DFT results

Bi2O2ICl (P4mm)
functional: G₀W₀@r2SCAN (with r2SCAN's spin-orbit coupling added)
calculated minimum direct band gap (G0W0+SOC): 2.69 eV
calculated G₀W₀+SOC gap difference Eg(direct) − Eg(fundamental): 0.23 eV

beta-LiAl (Fd-3m), -3% uniaxial strain along [111]
functional: PW91
density of states within about 0.2 eV of the Fermi energy: 0.168 states/eV per atom
average electron speed at the Fermi level: 5.666 10⁵ m/s
Drude plasma energy ħω_p averaged over directions: 3.094 eV
c-axis unscreened plasma energy: 2.482 eV
ρ0λ averaged over transport directions: 33.38 10⁻¹⁶ Ω m²
ρλ figure of merit for basal-plane transport: 27.59 10⁻¹⁶ Ω m²

YMgHg2 (Fm-3m)
functional: DFT (r2SCAN)
minimum over directions of the r2SCAN phonon-limited resistivity ρ at 300 K: 10.56 uOhm cm
maximum-to-minimum directional resistivity ratio from the r²SCAN functional: 1
Ziman resistivity ρe-ph at T = 77 K (r²SCAN): 2.21 uOhm cm
r2SCAN phonon-limited TCR at 300 K: 0.35 % per K
τ_Drude (300 K, r2SCAN): 13.4 fs
r2SCAN plasma frequency: 5.89 eV

Mn3Al2Si3O12 (Ia-3d)
functional: r2SCAN+U
density: 4.19 g cm⁻³
E_compound − E_competing phases: -21 meV/atom
measured: density 4.19 g/cm³ (spessartine garnet)

Fe3O4(OH) (Cm)
functional: DFT (r2SCAN)
density: 4.18 g cm⁻³
cohesion energy: 4.88 eV atom⁻¹

SrZn4Al (Cmmm), wavelength: 532, thickness: 10
functional: DFT-PBEsol
plasma energy (minimum over polarisation directions): 5.45 eV
reflectance (532 nm): 71 %
−ε′/ε″ (532 nm): 0.71
CIELAB lightness: 87
CIELAB a*: -2
CIELAB b*: -1

Ac3GaO6 (P21/c)
functional: DFT (r2SCAN)
density: 8.92 g cm⁻³
E_compound − E_competing phases: 189 meV/atom
cohesion energy: 6.15 eV atom⁻¹

ordered Sn0.5Si0.5O2 (P21), +4.5% uniaxial strain along [010], other dimensions held
functional: DFT-PBE
CBM effective mass: 0.61 mₑ